crystal & space group & functional & remark & result \\
\hline
Ca$_2$Zn$_4$Ga$_3$Si & P$\bar{4}$m2 & DFT-r2SCAN & - & mean Ca Bader volume 14.2 Å^3; mean Zn Bader volume 18.0 Å^3; mean Ga Bader volume 21.0 Å^3; mean Si Bader volume 21.8 Å^3 \\
CaSnO3 & R-3 & a photodiode's simulation (drift-diffusion, with HSE06's gap and AMSET on r2SCAN's bands) & - & efficiency-bandwidth product 0.00 GHz \\
hexagonal Mn$_3$Ge & P6$_3$/mmc & DFT-r2SCAN & - & theoretical density 7.22 g/cm^3; energy above the convex hull of competing phases 36 meV per atom; atomization energy per atom 3.51 eV/atom; N(E$_F$) 0.59 per eV per atom \\
Ir$_2$ZnAl & P4/mmm & SevenNet-0 (machine-learned potential) & without LO-TO splitting & maximum zone-center phonon frequency (no LO-TO splitting) 318 1/cm \\